First-principles data

EuVO4 [I41/a] by r²SCAN and HSE06 -> highest polar LO phonon frequency 953 cm⁻¹
LiH2PO4 [Pna21, orthorhombic] by r²SCAN -> highest polar LO phonon frequency 3289 cm⁻¹
Cs2CdP2O7 [Pnma, orthorhombic] by r²SCAN -> highest polar LO phonon frequency 1204 cm⁻¹
PdF2-type CoF2 by r²SCAN+U and HSE06 -> highest polar LO phonon frequency 511 cm⁻¹
Sr5Zr3F22 [P21212, orthorhombic] by r²SCAN -> highest polar LO phonon frequency 558 cm⁻¹
MgFe(CO3)2 [P-1] by r²SCAN+U and HSE06 -> highest polar LO phonon frequency 1598 cm⁻¹
MgSeO4 [Pnma, orthorhombic] by r²SCAN -> highest polar LO phonon frequency 990 cm⁻¹
Bi2ZnPdO6 [R3, rhombohedral] by r²SCAN -> highest polar LO phonon frequency 617 cm⁻¹
Mg2Si [Fm-3m] by r²SCAN -> highest polar LO phonon frequency 353 cm⁻¹ [measured: zone-centre LO phonon 350 cm⁻¹ (300 K, free-carrier Drude term subtracted, dispersive Fourier reflection spectroscopy)]
wurtzite-stannite Cu2ZnSiSe4 by r²SCAN -> highest polar LO phonon frequency 425 cm⁻¹
Ca6Co(CN2)2N3 [P21212, orthorhombic] by r²SCAN and PBEsol+U -> highest polar LO phonon frequency 2093 cm⁻¹
wolframite-type ScNbO4 [P2/c] by r²SCAN -> highest polar LO phonon frequency 850 cm⁻¹
ZnW2O6 [Cc] by r²SCAN+U and PBEsol+U -> highest polar LO phonon frequency 883 cm⁻¹
CaTi4O9 [P4/n] by r²SCAN -> highest polar LO phonon frequency 1035 cm⁻¹
Li8CoO6 [P63cm, hexagonal] by r²SCAN+U and HSE06 -> highest polar LO phonon frequency 762 cm⁻¹
CsOH [Pnma] by r²SCAN -> highest polar LO phonon frequency 3631 cm⁻¹
ordered Mg0.5Zn0.5Se [Pmn21, orthorhombic] by r²SCAN and r²SCAN+rVV10 -> highest polar LO phonon frequency 338 cm⁻¹
Zn4MnTe4Se [I-4, tetragonal] by r²SCAN+rVV10 and PBEsol+U -> highest polar LO phonon frequency 220 cm⁻¹
Ca2Bi2O5 [P-1] by r²SCAN -> highest polar LO phonon frequency 659 cm⁻¹
CdSeO4 [Pmn21, orthorhombic] by r²SCAN -> highest polar LO phonon frequency 949 cm⁻¹
AuSiP [R3m, rhombohedral] by r²SCAN -> highest polar LO phonon frequency 564 cm⁻¹
RbVF4·2H2O [C2/c, monoclinic] by r²SCAN+U and HSE06 -> highest polar LO phonon frequency 3350 cm⁻¹
NiAu2F8 [P21/c] by r²SCAN+U and HSE06 -> highest polar LO phonon frequency 654 cm⁻¹
Li2NiW2O8 [P-1, triclinic] by r²SCAN+U and HSE06 -> highest polar LO phonon frequency 969 cm⁻¹